Computed values

| compound | symmetry | method | remark | result |
|---|---|---|---|---|
| Zr₅₀N₃₅Ta₁₀B₅ glass | - | r²SCAN | a learned potential made the glass; some cells are partly ordered | harmonic heat capacity (100 K) 0.151 J/(g K); harmonic heat capacity (150 K) 0.211 J/(g K); harmonic heat capacity (200 K) 0.253 J/(g K); harmonic heat capacity (250 K) 0.281 J/(g K); harmonic heat capacity (300 K) 0.300 J/(g K); harmonic heat capacity (400 K) 0.323 J/(g K) |
| tetragonal ordered NbVGe₀.₅Si₀.₅ | #99 | r2SCAN+SOC | - | volume 15.0 Å³/atom |